{"compound": "ZnSbF5", "space_group": "Cc", "method": "DFT (r2SCAN)", "occupation n_2p per F atom": 5.7, "occupied F 2p band centre relative to the VBM [eV]": -3.57}
{"compound": "LiBiSe2", "space_group": "R-3m", "method": "DFT (r2SCAN)", "occupation n_6s per Bi atom": 2.0, "occupied Bi 6s band centre relative to the VBM [eV]": -10.17, "occupation n_6p per Bi atom": 2.3, "occupation n_4p per Se atom": 4.8, "occupied Se 4p band centre relative to the VBM [eV]": -2.14}
{"compound": "Nb4Co5Bi5", "space_group": "I-4", "method": "DFT (r2SCAN)", "occupation n_6p per Bi atom": 3.5, "occupied Bi 6p band centre relative to the VBM [eV]": -3.18}
{"compound": "Y2Cu3Ga", "space_group": "Imm2", "method": "DFT (r2SCAN)", "occupation n_4d per Y atom": 2.1, "DOS-weighted average of E − EF over occupied Y 4d states [eV]": -2.20, "occupation n_3d per Cu atom": 9.7, "DOS-weighted average of E − EF over occupied Cu 3d states [eV]": -3.30, "occupation n_4s per Ga atom": 1.3, "DOS-weighted average of E − EF over occupied Ga 4s states [eV]": -6.62}
{"compound": "LaAlSi2", "space_group": "Pnma", "method": "DFT (r2SCAN)", "occupation n_3p per Si atom": 2.8, "DOS-weighted average of E − EF over occupied Si 3p states [eV]": -3.88}
{"compound": "LaPdAg2", "space_group": "Cmcm", "method": "DFT (r2SCAN)", "occupation n_5d per La atom": 2.2, "DOS-weighted average of E − EF over occupied La 5d states [eV]": -2.43, "occupation n_4f per La atom": 0.2, "DOS-weighted average of E − EF over occupied La 4f states [eV]": -2.42, "occupation n_4d per Pd atom": 9.4, "DOS-weighted average of E − EF over occupied Pd 4d states [eV]": -2.90}
{"compound": "Ba3ZrS5", "space_group": "I4/mcm", "method": "r2SCAN+rVV10", "occupation n_5p per Ba atom": 6.0, "occupied Ba 5p band centre relative to the VBM [eV]": -12.54, "occupation n_4d per Zr atom": 2.8, "occupation n_3p per S atom": 5.1, "occupied S 3p band centre relative to the VBM [eV]": -2.13}
{"compound": "RbCu2SnF8", "space_group": "P-1", "method": "r2SCAN+U", "occupation n_4p per Rb atom": 6.0, "DOS-weighted average of E − EF over occupied Rb 4p states [eV]": -10.50, "occupation n_3d per Cu atom": 9.5, "DOS-weighted average of E − EF over occupied Cu 3d states [eV]": -2.98, "occupation n_5s per Sn atom": 0.5, "DOS-weighted average of E − EF over occupied Sn 5s states [eV]": -9.92}
{"compound": "CuSc2SeS3", "space_group": "R-3m", "method": "DFT (r2SCAN)", "occupation n_3d per Cu atom": 9.6, "DOS-weighted average of E − EF over occupied Cu 3d states [eV]": -1.77, "occupation n_3d per Sc atom": 1.6, "occupation n_4p per Se atom": 4.7, "DOS-weighted average of E − EF over occupied Se 4p states [eV]": -2.08, "occupation n_3p per S atom": 4.8}
{"compound": "CeMgInBr6", "space_group": "P-31c", "method": "r2SCAN+U", "occupation n_4p per Br atom": 5.5, "occupied Br 4p band centre relative to the VBM [eV]": -2.41}
{"compound": "Ba2Ca2Bi2Se", "space_group": "I4/mmm", "method": "r2SCAN+rVV10", "occupation n_5p per Ba atom": 6.0, "occupied Ba 5p band centre relative to the VBM [eV]": -13.94, "occupation n_6s per Bi atom": 1.9, "occupied Bi 6s band centre relative to the VBM [eV]": -9.63, "occupation n_6p per Bi atom": 4.9, "occupied Bi 6p band centre relative to the VBM [eV]": -1.08}
{"compound": "Pt3GaB", "space_group": "R32", "method": "DFT (r2SCAN)", "occupation n_2p per B atom": 2.4, "DOS-weighted average of E − EF over occupied B 2p states [eV]": -5.63}
{"compound": "SeF", "space_group": "P1", "method": "r2SCAN+rVV10", "occupation n_4p per Se atom": 3.3, "occupied Se 4p band centre relative to the VBM [eV]": -2.99, "occupation n_2p per F atom": 5.3, "occupied F 2p band centre relative to the VBM [eV]": -5.47}
{"compound": "La3Au4Ge4", "space_group": "Immm", "method": "DFT (r2SCAN)", "occupation n_5d per La atom": 2.1, "DOS-weighted average of E − EF over occupied La 5d states [eV]": -2.46, "occupation n_4f per La atom": 0.2, "DOS-weighted average of E − EF over occupied La 4f states [eV]": -1.94, "occupation n_5d per Au atom": 9.5, "DOS-weighted average of E − EF over occupied Au 5d states [eV]": -5.12}
{"compound": "La2AuGa7", "space_group": "P4mm", "method": "DFT (r2SCAN)", "occupation n_5d per La atom": 2.1, "DOS-weighted average of E − EF over occupied La 5d states [eV]": -2.80, "occupation n_4f per La atom": 0.2, "DOS-weighted average of E − EF over occupied La 4f states [eV]": -1.62, "occupation n_5d per Au atom": 9.5, "DOS-weighted average of E − EF over occupied Au 5d states [eV]": -5.67}
{"compound": "In3Ga4Sn", "space_group": "Pmmn", "method": "DFT (r2SCAN)", "occupation n_4p per Ga atom": 2.0, "DOS-weighted average of E − EF over occupied Ga 4p states [eV]": -3.80, "occupation n_5s per Sn atom": 1.6, "DOS-weighted average of E − EF over occupied Sn 5s states [eV]": -6.27, "occupation n_5p per Sn atom": 2.1, "DOS-weighted average of E − EF over occupied Sn 5p states [eV]": -3.32}
{"compound": "ordered W0.5Mo0.5TeSe", "space_group": "P3m1", "method": "r2SCAN+rVV10", "occupation n_5d per W atom": 5.1, "occupied W 5d band centre relative to the VBM [eV]": -2.90, "occupation n_4d per Mo atom": 5.3, "occupied Mo 4d band centre relative to the VBM [eV]": -2.80, "occupation n_5s per Te atom": 1.8, "occupied Te 5s band centre relative to the VBM [eV]": -11.37}
{"compound": "iridium tetraiodide", "space_group": "C2/m", "method": "r2SCAN+rVV10", "occupation n_5d per Ir atom": 7.8, "occupied Ir 5d band centre relative to the VBM [eV]": -2.56, "occupation n_5p per I atom": 5.0, "occupied I 5p band centre relative to the VBM [eV]": -2.71}
{"compound": "Nd3MnGaS7", "space_group": "P63", "method": "DFT (r2SCAN)", "occupation n_5d per Nd atom": 1.8, "occupation n_3d per Mn atom": 5.3, "occupied Mn 3d band centre relative to the VBM [eV]": -2.68, "occupation n_4s per Ga atom": 0.9, "occupied Ga 4s band centre relative to the VBM [eV]": -8.09, "occupation n_4p per Ga atom": 1.7}
{"compound": "La4YGa5", "space_group": "P4/mmm", "method": "DFT (r2SCAN)", "occupation n_4s per Ga atom": 1.2, "DOS-weighted average of E − EF over occupied Ga 4s states [eV]": -5.95, "occupation n_4p per Ga atom": 1.9, "DOS-weighted average of E − EF over occupied Ga 4p states [eV]": -1.54}
{"compound": "NbVF6", "space_group": "P-1", "method": "r2SCAN+U", "occupation n_4d per Nb atom": 2.5, "occupied Nb 4d band centre relative to the VBM [eV]": -5.56, "occupation n_3d per V atom": 3.3, "occupied V 3d band centre relative to the VBM [eV]": -1.44, "occupation n_2p per F atom": 5.6, "occupied F 2p band centre relative to the VBM [eV]": -6.99}
{"compound": "La2Pt4Zn3Al", "space_group": "P-4m2", "method": "DFT (r2SCAN)", "occupation n_5d per La atom": 2.2, "DOS-weighted average of E − EF over occupied La 5d states [eV]": -2.94, "occupation n_4f per La atom": 0.2, "DOS-weighted average of E − EF over occupied La 4f states [eV]": -2.24, "occupation n_5d per Pt atom": 9.2, "DOS-weighted average of E − EF over occupied Pt 5d states [eV]": -3.52}
{"compound": "AsSe6IF6", "space_group": "P2/c", "method": "r2SCAN+rVV10", "occupation n_4s per As atom": 0.6, "occupied As 4s band centre relative to the VBM [eV]": -11.07, "occupation n_4p per As atom": 0.9, "occupied As 4p band centre relative to the VBM [eV]": -7.31, "occupation n_4p per Se atom": 3.8, "occupied Se 4p band centre relative to the VBM [eV]": -2.69}
{"compound": "Pt3V2S8", "space_group": "Pbam", "method": "DFT (r2SCAN)", "occupation n_5d per Pt atom": 8.4, "occupied Pt 5d band centre relative to the VBM [eV]": -3.73, "occupation n_3d per V atom": 3.8, "occupied V 3d band centre relative to the VBM [eV]": -2.55, "occupation n_3p per S atom": 4.4, "occupied S 3p band centre relative to the VBM [eV]": -3.61}